r2SCAN+rVV10 with HSE06 band edges gives monolayer WTe2 stacked on monolayer antimonene a CBO (WTe2 relative to antimonene) of -0.239 eV.